DFT results

At the DFT-r2SCAN level, a Ca–F defect pair (CaAl–FO) in α-Al$_{2}$O$_{3}$ (space group R-3c, No. 167) shows a transition level above valence band (+2/+1) of -0.27 eV, a transition level above valence band (+1/0) of 0.10 eV and a transition level above valence band (0/-2) of 6.89 eV.